Simulation summary

| Compound | Symmetry | System | Method | Calculated energy band gap [eV] |
|---|---|---|---|---|
| KAlSe2 | I-42d | at 4 GPa | r²SCAN | 3.46 |